crystal  symmetry  functional  result
IrTe2  P-3m1  RPBE  volume of the conventional unit cell 80.35 Å³; number of formula units Z 1
NiPd3Se  P21  r2SCAN  volume of the conventional unit cell 148.4 Å³; number of formula units Z 2
In$_2$Al$_3$GaAs$_4$Sb$_2$  Cm, monoclinic  LDA  volume of the conventional unit cell 622.3 Å³; number of formula units Z 2
CuSe$_2$ (copper selenide)  Pnnm, orthorhombic  PBE  volume of the conventional unit cell 120.2 Å³; number of formula units Z 2; volume per atom 20.03 Å³
intermetallic Mg$_2$Gd$_3$In  Cmmm, orthorhombic  PBEsol  volume of the conventional unit cell (Z = 2) 319.7 Å³
Ta$_4$Pt$_4$SiGe$_3$  Pm, monoclinic  r2SCAN  volume of the conventional unit cell 189.4 Å³; number of formula units Z 1
Rb$_4$PtSi$_2$O$_7$  P$\bar{1}$, triclinic  r2SCAN  volume of the conventional unit cell (Z = 1) 265.7 Å³
CuGaSe$_2$ (copper gallium selenide)  C222, orthorhombic  HSE06  volume of the conventional unit cell 531.4 Å³; number of formula units Z 6; volume per atom 22.14 Å³
Cu2HgSnSe2Te2  C2  PBEsol  volume of the conventional unit cell (Z = 2) 427.2 Å³
K$_5$H$_4$Br  R$\bar{3}$m, rhombohedral  vdW-DF3-opt2  volume of the conventional unit cell (hexagonal axes, 30 atoms) 741.9 Å³; volume per atom 24.73 Å³
intermetallic Ta$_4$WRe  P4/mmm, tetragonal  PET-OMat-S (machine-learned potential)  volume of the conventional unit cell (Z = 1) 103.5 Å³
Ga3P2Sb  I-4m2  PET-MAD-S 1.6+D3(BJ) (machine-learned potential)  volume of the conventional unit cell (Z = 2) 270.1 Å³